Simulation summary

compound	symmetry	functional	remark	result
Sc2C3N6	R-3c	r2SCAN with HSE06 band edges	-	p type limit above valence band 1.84 eV; n type limit below conduction band 0.73 eV
InAs(110)–Sr interface	-	r2SCAN with HSE06 band edges	this method failed a lab check: a barrier's change between two contacts on one III–V crystal; this method failed a lab check: a barrier's change between two nitrides or other such compounds on Si or Ge	electron barrier -0.671 eV; hole barrier 0.920 eV
Ba2ZrMoO6	I4/mmm	r2SCAN+U shifted to the HSE06 gap	-	refractive index at long wavelengths 2.26; electronic permittivity 5.11; refractive index at 589 nm 2.38; birefringence at long wavelengths 0.030; birefringence at 589 nm 0.033; onset of direct absorption at 1 per μm 2.96 eV
K3EuP2O8	P21/m	r²SCAN	-	isochoric specific heat at 298 K 0.555 J/(g K)